Simulation summary

[r2SCAN meta-GGA] Sc3CoSi2 in Pnma: density = 3.90 g/cm3, E_compound − E_competing phases = 62 meV/atom, crystal binding energy relative to isolated atoms = 5.06 eV/atom, density of states at the Fermi level = 0.48 per eV per atom
[r2SCAN meta-GGA] TaZn₂LaBa₂O₈ in P4/mmm: calculated direct band gap with SOC = 1.91 eV
[r²SCAN with HSE06 band edges] V₂CaO₆ in C2/m (remark: only lower bounds): p-type Fermi-level pinning energy relative to the valence band maximum = 1.99 eV, depth of the n-type pinning level below E_C = 0.38 eV
[r2SCAN meta-GGA] Bi₂AlAu₃ in Pm: calculated band gap = 0.00 eV
[r2SCAN meta-GGA] Ce8VS17 in C2/m: electron occupation of the 5d subshell per cerium atom = 2.1, electron occupation of the 4f subshell per cerium atom = 1.0, DOS-weighted average of E − E_VBM over occupied Ce 4f states = -1.41 eV, electron occupation of the 3d subshell per vanadium atom = 3.6, DOS-weighted average of E − E_VBM over occupied V 3d states = -2.09 eV, electron occupation of the 3p subshell per sulfur atom = 4.5
[r²SCAN+rVV10] F-43m GaSb(110) on I-42d AgInSe2(110): interfacial separation energy per unit area = 1.11 J/m^2, closest approach of atoms across the junction = 2.44 Å, interfacial dipole = -0.31 eV
[r2SCAN meta-GGA] AlGaZn₂Ag in P2₁/m: formation energy = 0.05 eV/atom
[r²SCAN+rVV10] Bi₈AuPt₂ in C2/m: L* value = 87, colour parameter a* = 0.00, colour coordinate b* = 4, C* = 4
[HSE12] AlBN₂ in Cm: calculated lowest direct bandgap = 5.196 eV
[r²SCAN+rVV10] P2/c InNbO4(11-1) on Pnnm CaBr2(100): work of separation (WoS) = 0.474 J/m^2, d_min (film–substrate) = 2.31 Å, interfacial dipole = -1.10 eV
[r2SCAN meta-GGA] CuAg2Zn3 in C2/m: minimum Cu–Zn interatomic distance = 2.60 Å, minimum Ag–Zn interatomic distance = 2.67 Å
[r2SCAN meta-GGA] Mo2GaC in R3m: in-plane ρλ product = 9.052 10⁻¹⁶ Ω m², ρ × λ parallel to the c axis = 21.24 10⁻¹⁶ Ω m²